DFT results

1. tetragonal MgBeSn2P4 (space group I-4, #82), Sb_Sn defect, site 2b at 0 0 0.5, in the growth that favours it most: r2SCAN with HSE06 band edges formation energy with the Fermi level at midgap 1.05 eV
2. orthorhombic Mg2CdS3 (space group Fdd2, #43), Mg_i defect, in the growth that favours it most: r2SCAN with HSE06 band edges (remark: further charges may be stable) formation energy with the Fermi level at midgap 1.17 eV
3. monoclinic SnTa2O6 (space group C2/c, #15), V_Sn defect, in the growth that favours it most: r2SCAN with HSE06 band edges (remark: further charges may be stable) formation energy with the Fermi level at midgap 0.82 eV
4. HfGe2O6 (space group C2/c), O vacancy, site 8f at 0.13 0.49 0.95, in the growth that favours it most: r2SCAN with HSE06 band edges formation energy with the Fermi level at midgap 0.47 eV